Computed values

ensemble Monte Carlo (on r²SCAN's valleys corrected by HSE06, with an input set by hand) gives LiGaO2 [Pna21] (bands: hse06, direction: fastest, kelvin: 300, field: 100, length: 50, alpha: 0.93) (remark: with an input chosen by hand) a maximum of the electron velocity–field curve of 1.873 10⁷ cm/s, a field required for 90% of maximum electron velocity of 560 kV/cm, an electric field at peak electron drift velocity of 920 kV/cm, a drop in electron drift velocity from its peak to its value at twice the peak field of 22 %, an electron drift velocity vd at E = 100 kV/cm of 0.97 10⁷ cm/s and an ensemble-averaged electron energy at a field strength of 100 kV/cm of 0.056 eV.
ensemble Monte Carlo (on r²SCAN's valleys corrected by HSE06) predicts that tetragonal silver indium disulfide (bands: hse06, direction: fastest, kelvin: 300, field: 100, length: 50) has a maximum of the electron velocity–field curve of 2.08 10⁷ cm/s, a field required for 90% of maximum electron velocity of 29 kV/cm, an average electron velocity over the first 50 nm at 100 kV/cm of 3.11 10⁷ cm/s and an electron drift mobility in the field direction from Monte Carlo simulation of 950 cm2/V·s.